{"compound": "Mn₃CoSi₄", "space_group": "R3, rhombohedral", "system": "double counting: fixed, kelvin: 600", "method": "r2SCAN+DMFT at 600 K with a fixed double counting, paramagnetic", "computed paramagnetic-phase band gap from dynamical mean-field theory [eV]": 0.0, "largest long-lived local moment along one axis in paramagnetic DMFT [μ_B]": 0.45, "largest instantaneous local magnetic moment along one axis from DMFT [μ_B]": 1.86}
{"compound": "Fe₂PdSb₆", "space_group": "P2₁, monoclinic", "system": "double counting: fixed, bands: r2scan, kelvin: 600", "method": "r2SCAN+DMFT at 600 K with a fixed double counting, paramagnetic", "computed paramagnetic-phase band gap from dynamical mean-field theory [eV]": 0.0, "largest long-lived local moment along one axis in paramagnetic DMFT [μ_B]": 0.63, "largest instantaneous local magnetic moment along one axis from DMFT [μ_B]": 1.73}
{"compound": "V₃FeNi₂Si₃", "space_group": "Amm2, orthorhombic", "system": "double counting: fixed, bands: pbesol, kelvin: 600", "method": "PBEsol+DMFT at 600 K with a fixed double counting, paramagnetic", "computed paramagnetic-phase band gap from dynamical mean-field theory [eV]": 0.0, "DMFT mass enhancement 1/Z": 1.77, "DMFT Sommerfeld coefficient C_el/T per formula unit [mJ/(mol K²)]": 42.8, "largest long-lived local moment along one axis in paramagnetic DMFT [μ_B]": 0.94, "largest instantaneous local magnetic moment along one axis from DMFT [μ_B]": 1.99}
{"compound": "Ti3Mn2C", "space_group": "R32", "system": "double counting: fixed, bands: r2scan, kelvin: 600", "method": "r2SCAN+DMFT at 600 K with a fixed double counting, paramagnetic", "computed paramagnetic-phase band gap from dynamical mean-field theory [eV]": 0.0, "DMFT mass enhancement 1/Z": 1.50, "DMFT Sommerfeld coefficient C_el/T per formula unit [mJ/(mol K²)]": 20.5, "local magnetic moment at long times in dynamical mean-field theory [μ_B]": 0.85, "instantaneous local moment (DFT+DMFT) [μ_B]": 2.35}
{"compound": "MnSnF6", "space_group": "R-3", "system": "double counting: following, bands: r2scan, kelvin: 1200", "method": "r2SCAN+DMFT at 1200 K with no U on the anions, paramagnetic", "computed paramagnetic-phase band gap from dynamical mean-field theory [eV]": 2.41, "largest long-lived local moment along one axis in paramagnetic DMFT [μ_B]": 4.85, "largest instantaneous local magnetic moment along one axis from DMFT [μ_B]": 4.86}
{"compound": "CaCo₂P₂", "space_group": "I4/mmm, tetragonal", "system": "double counting: fixed, bands: pbesol, kelvin: 600", "method": "PBEsol+DMFT at 600 K with a fixed double counting, paramagnetic", "computed paramagnetic-phase band gap from dynamical mean-field theory [eV]": 0.0, "DMFT mass enhancement 1/Z": 1.62, "DMFT Sommerfeld coefficient C_el/T per formula unit [mJ/(mol K²)]": 25.7, "largest long-lived local moment along one axis in paramagnetic DMFT [μ_B]": 0.34, "largest instantaneous local magnetic moment along one axis from DMFT [μ_B]": 1.38}